Calculated properties

Cd4SeS3 [R3m], Cd-site vanadium, 3a (0, 0, 0) | r²SCAN+rVV10 with HSE06 band edges | emission width at 300 K (hole capture at charge 0): 0.35 eV
Ba3V2O8 [R-3m], Cl_O center, Wyckoff position 6c at (0, 0, 0.33) | r²SCAN with HSE06 band edges (remark: further charges may be stable) | emission width at 300 K (hole capture at charge 0): 0.70 eV